DFT results

When monoclinic CrBe$_{3}$HgCl$_{8}$ (space group C2) is calculated with r²SCAN+U, the unit cell volume is 608.7 Å³, the number of atoms in the cell is 26 and the volume per atom is 23.41 Å³.

When Cs2AuBr (space group R-3m) is calculated with r2SCAN meta-GGA, the cell volume V (hexagonal axes) is 584.9 Å³, the number of formula units Z is 3 and the volume per atom is 48.74 Å³.

We ran r2SCAN meta-GGA on trigonal EuLi$_{2}$N$_{2}$ (space group P-3m1) and found that its unit-cell volume (Z = 1) is 59.00 Å³.

We ran r²SCAN+rVV10 on orthorhombic RuCuO$_{4}$ (space group Cmmm) and found that its unit cell volume is 119.6 Å³ and its number of formula units Z is 2.

We ran SevenNet-l3i5 (machine-learned potential) on B2 RuSc (space group Pm-3m) and found that its cell volume (Z = 1) is 33.21 Å³.

We ran r2SCAN meta-GGA on trigonal Ga$_{2}$InPd$_{2}$La (space group P-3m1) and found that its unit-cell volume (6 atoms) is 121.4 Å³.

We ran revTPSS on monoclinic Cr$_{2}$K$_{3}$P$_{3}$S$_{12}$ (space group P2$_{1}$/c) (remark: it relaxed far from the starting structure) and found that its cell volume V is 2290 Å³, its number of atoms in the cell is 80 and its volume per atom is 28.63 Å³.

When hexagonal BiIn$_{3}$Pd$_{8}$ (space group P-6m2) is calculated with DFT (PBE), the cell volume V is 211.6 Å³ and the number of formula units Z is 1.